DFT results

At the B3LYP level, TaAgO3 [#167] shows a volume of the conventional unit cell (hexagonal axes) of 375.6 Å³ and a number of atoms in the cell of 30.
According to PBE+D3(BJ), Sn2SSe3 [#164] has a unit cell volume (12 atoms) of 296.7 Å³.
According to DFT (r2SCAN), WV2C2 [#63] has a unit-cell volume (20 atoms) of 207.6 Å³.
At the SevenNet-l3i5 (machine-learned potential) level, MoC [#186] shows a cell volume of 97.54 Å³ and a number of formula units Z of 4.
According to DFT (r2SCAN), CrTiO8S [#1] has a unit cell volume (Z = 3) of 486.1 Å³ and a volume per atom of 14.73 Å³.
At the DFT (PBEsol) level, Sr2CuO3 [Immm] shows a volume of the conventional unit cell of 170.5 Å³ and a number of formula units Z of 2.
At the DFT (PBEsol) level, Hg13Fe [#12] shows a unit cell volume of 645.5 Å³ and a number of formula units Z of 2.
According to DFT (PBEsol), NiPt2IrMo4 [#38] has a cell volume V (16 atoms) of 230.3 Å³.
According to PBEsol+D3(BJ), C4H6S2 [#43] (remark: doubtful: it relaxed to a cell whose proportions differ from the given one's by over 8%) has a unit cell volume (Z = 8) of 1097 Å³.
At the DFT (r2SCAN) level, InKAt4 [#23] shows a conventional cell volume of 616.4 Å³ and a number of atoms in the cell of 12.
At the r²SCAN-L level, Nb3B4 [Immm] shows a cell volume V of 146.6 Å³ and a number of formula units Z of 2.
At the DFT (r2SCAN) level, MoBiO4Cl [#12] shows a unit-cell volume of 526.7 Å³ and a number of formula units Z of 4.
At the MS2 level, MoNb [#221] shows a unit-cell volume (Z = 1) of 32.98 Å³ and a volume per atom of 16.49 Å³.
According to SevenNet-0 (machine-learned potential), W3Sb7 [#229] has a cell volume V of 894.7 Å³ and a number of formula units Z of 4.
According to DFT (PBEsol), AlGaIn2N4 [#156] has a unit cell volume (8 atoms) of 105.2 Å³ and a volume per atom of 13.15 Å³.
At the TPSSh level, Zn2Hg2S3Se [#8] shows a unit cell volume of 380.8 Å³ and a number of atoms in the cell of 16.